| Formula | Space group | Theory | Heat of formation [eV per atom] |
|---|---|---|---|
| BrCaEuN | No. 160 | r²SCAN | -1.6 |